Simulation summary

With DFT (PBEsol), we obtain for SrPtAl in P-62m a unit-cell volume of 190.8 Å³, a number of formula units Z of 3 and a volume per atom of 21.20 Å³. With vdW-DF2, we obtain for wurtzite HgSe in P63mc a unit-cell volume (4 atoms) of 127.8 Å³. With DFT (PBE), we obtain for CsLaTi2O6 in P4/mmm a unit-cell volume of 128.6 Å³, a number of formula units Z of 1 and a volume per atom of 12.86 Å³. Calculations on francisite-type BiCu₃O₂(SeO₃)₂Br with r2SCAN+U+rVV10 yield a unit-cell volume (30 atoms) of 441.9 Å³.